Simulation summary

| crystal | space group | functional | cell volume V [Å³] | number of formula units Z | volume per atom [Å³] |
|---|---|---|---|---|---|
| BaGa<sub>3</sub>Sn | I4mm | GGA-PBEsol | 241.6 | 2 | 24.16 |